Calculated properties

rhombohedral BiAuS2 (R-3m) by DFT (PBEsol) -> conventional cell volume (hexagonal axes, 12 atoms) 250.1 Å³, volume per atom 20.84 Å³
tetragonal GaZr4Si (I422) by r2SCAN meta-GGA -> conventional cell volume (12 atoms) 238.7 Å³, volume per atom 19.89 Å³
tetragonal Ta2TiSi2 (P4/mbm) by r2SCAN meta-GGA -> conventional cell volume (10 atoms) 153.4 Å³
monoclinic V2La2B3 (C2/m) by DFT (PBEsol) -> conventional cell volume (Z = 2) 247.9 Å³
hexagonal KLaO2 (P63/mmc) by SevenNet-0 (machine-learned potential) -> conventional cell volume 178.3 Å³, number of formula units Z 2, volume per atom 22.28 Å³
tetragonal PdTa2 (P4/nmm) by MS-PBEl -> conventional cell volume 100.3 Å³, number of atoms in the cell 6, volume per atom 16.71 Å³
orthorhombic IrSrSb (Pnma) by r2SCAN meta-GGA -> conventional cell volume 281.0 Å³, number of formula units Z 4
AuAgIn (F-43m) by r2SCAN meta-GGA -> conventional cell volume (Z = 4) 266.2 Å³
cubic AgPdSc2 (Fm-3m) by HSEsol -> conventional cell volume 295.6 Å³, number of atoms in the cell 16
tetragonal AgKBr2 (P4/nmm) by DFT (PBEsol) -> conventional cell volume 253.6 Å³, number of atoms in the cell 8
orthorhombic Ni4GeSi3 (Pmc21) by DFT (PBEsol) -> conventional cell volume 194.3 Å³, number of formula units Z 2, volume per atom 12.14 Å³
monoclinic Ba8K4SbAs3O4 (Pm) by r2SCAN+rVV10 -> conventional cell volume 581.2 Å³, number of formula units Z 1